DFT results

Cu3 V1 (space group P63/mmc) by DFT-r2SCAN (remark: not the ground state) -> heat of formation 0.2 eV atom⁻¹
Ca-terminated CaSnO3(010)–Fe(110) interface by r²SCAN+rVV10 (remark: this method failed a lab check: a work of adhesion's change between two substrates) -> separation work 1.42 J/m2, metal–substrate work of adhesion W_a (not exceeding 2σ_metal) 1.42 J/m2, contact angle θ 120 °
In1 Pb2 (space group P-3m1), spin-orbit: if heavy by Eliashberg theory (on r²SCAN's linear response, with PBEsol's spin-orbit correction) -> r2SCAN superconducting coherence length in the clean limit, including any spin-orbit correction 38 nm, r2SCAN Fermi-surface spread of the superconducting gap Δ_k, including any spin-orbit correction 16 %, λ⟨ω²⟩ (r2SCAN, with any SOC correction) 56 meV²
Mo2Nb2CN3 (space group Pmm2) by DFT-PBEsol -> heat of formation -0.9 eV atom⁻¹
Al2 Be1 N4 Si1 (space group I-42m), O_N, defect formation energy minimized over growth conditions by r²SCAN with HSE06 band edges -> defect formation energy ΔH_D,q (q = +1, E_F = E_V) -2.64 eV, defect formation energy ΔH_D,q (q = 0, E_F = E_V) 1.98 eV, defect formation energy ΔH_D,q (q = -1, E_F = E_V) 7.28 eV
YAu2Ga (space group P63/mmc), (0001) surface, ending in Au over Y by DFT-r2SCAN -> work function φ 4.5 eV
cobalt metavanadate (space group P21/c) by r²SCAN+U -> 46 component of the elastic stiffness tensor in Voigt notation -2.5 GPa
Cu1 Ga4 Ir3 La2 (space group P-4m2) by DFT-r2SCAN -> interband imaginary permittivity ε″ at 3 eV 12, interband imaginary permittivity ε″ at 5 eV 7.5
Sr2AuAl (space group P21/m) by DFT-r2SCAN -> width of the energy range where the principal components of Re ε differ in sign 0.00 eV, average imaginary part of the interband relative permittivity (800–2500 nm) 25
rhombohedral BaTiO3(11-20) on a tetragonal Ba2CaWO6(112) substrate by r²SCAN+rVV10 with HSE06 band edges -> valence-band offset (BaTiO3 minus Ba2CaWO6) 0.264 eV, conduction-band offset (BaTiO3 minus Ba2CaWO6) -0.315 eV
Co1 Ga2 Li1 (2 1 0) surface (space group Fm-3m) by r²SCAN+rVV10 -> work function φ 3.8 eV
K1 Li2 P1 S4 (space group I-42m) by DFT-r2SCAN -> low-frequency dielectric constant 7
HfPd4Pt3 (space group Immm) by DFT-r2SCAN -> color coordinate L* 85, a* value -4, CIELAB b* 6, chroma (C*_ab) 7
GaCmTeO6 (space group P-31c) by DFT-r2SCAN -> Te–O nearest-neighbor distance 1.93 Å, Ga–O nearest-neighbor distance 1.98 Å, Cm–O nearest-neighbor distance 2.39 Å
B6 O16 Si2 Sr3 (space group P-1), for T = 600 K by DFT-r2SCAN -> cutoff frequency for 50% of the phonon heat transport 72 cm^-1, cutoff frequency for 90% of the phonon heat transport 423 cm^-1
Ga1 O6 Ti1 V2 (space group R3) by r²SCAN+U -> 15 component of the elastic stiffness tensor in Voigt notation -16.7 GPa
Fe1 Ta5 (space group P4/mmm) by DFT-r2SCAN -> G-modulus 68.5 GPa, elastic modulus 184 GPa, Poisson coefficient 0.35, volumetric mass density 15.8 g/cc, bulk modulus (K) 200 GPa, universal anisotropy index (5G_V/G_R + K_V/K_R − 6) 0.05
scandium monoselenide (space group P-6m2) by DFT-r2SCAN -> volumetric mass density 4.986 g/cc, nearest-neighbor distance averaged over all atoms 2.761 Å, cell length a 3.667 Å, cell length c 3.545 Å, closest interatomic contact involving scandium 2.761 Å
B1 F5 Ni1 (1 1 0) surface (space group C2/c), terminated by F over B, F and F by r²SCAN+U -> calculated electronic band gap of the surface 4.16 eV
F1 Ge1 Nb1 O3 (space group P21/c) by DFT-HSE06 -> net spin moment 0.0 μ_B/atom
Mg2 N3 Ta1 (space group Cmce) by PET-OMat-S (machine-learned potential) -> heat of formation -0.8 eV atom⁻¹
Mo1 Pt8 (space group I4/mmm) by DFT-PBEsol -> V/N 15 Å3/atom
Al1 N4 Ta3 (space group Pm-3m) by DFT-r2SCAN (remark: has imaginary modes; without LO-TO splitting) -> maximum zone-center phonon frequency (no LO-TO splitting) 505 cm^-1
In0.1875Ga0.8125Sb/Al0.6875Ga0.3125As0.4375Sb0.5625 on InP0.75Sb0.25(001) by HSE06 + SOC -> conduction-band offset (Al0.6875Ga0.3125As0.4375Sb0.5625 minus In0.1875Ga0.8125Sb) 0.246 eV, valence-band offset (In0.1875Ga0.8125Sb minus Al0.6875Ga0.3125As0.4375Sb0.5625) 0.611 eV, calculated band gap E_g of In0.1875Ga0.8125Sb 0.464 eV, calculated band gap E_g of Al0.6875Ga0.3125As0.4375Sb0.5625 1.32 eV